compound	symmetry	method	remark	result
BaLaCuTeSe2	Cmcm	r2SCAN+SOC	The undoped crystal's own electrons and holes change the coefficient by 10 μV/K or more up to 10¹⁸ per cm³ at 900 K, and the second set's often at heavier doping and lower temperature too. Those values hang on the gap, and on giving electrons and holes the same relaxation time. r2SCAN usually makes a gap too narrow. HSE06 gives these bands a gap of 1.56 eV	intrinsic Seebeck coefficient along the a axis at 600 K -125 μV K⁻¹; intrinsic Seebeck coefficient along the a axis at 900 K -182 μV K⁻¹; Seebeck coefficient Sb of the undoped material at 600 K -764 μV K⁻¹; Seebeck coefficient Sb of the undoped material at 900 K -596 μV K⁻¹; c-axis Seebeck coefficient αc (undoped, T = 600 K) -139 μV K⁻¹; c-axis Seebeck coefficient αc (undoped, T = 900 K) -193 μV K⁻¹
tetragonal Sn2BeMgAs4	No. 82	r2SCAN+SOC	The undoped crystal's own electrons and holes change the coefficient by 10 μV/K or more up to 10¹⁸ per cm³ at 900 K, and the second set's often at heavier doping and lower temperature too. Those values hang on the gap, and on giving electrons and holes the same relaxation time. r2SCAN usually makes a gap too narrow. HSE06 gives these bands a gap of 1.20 eV	intrinsic thermopower at 600 K -303 μV K⁻¹; intrinsic thermopower at 900 K -179 μV K⁻¹